| compound | symmetry | case | functional | lowest optical phonon frequency at Γ (imaginary shown as negative) [cm⁻¹] |
|---|---|---|---|---|
| Ti4ZnInN2 | P-6m2 | - | DFT (PBEsol) | 78.62 |
| B$_4$P$_2$AsSb | P$\bar{4}$m2 | - | GFN1-xTB (tight binding) | 103.5 |
| Fe$_8$Co$_2$GaSn | I4/mmm | - | r2SCAN meta-GGA | 98.46 |
| Bi2O2S | P-3m1 | +1% biaxial strain in the (0001) plane | AM05 | 68.66 |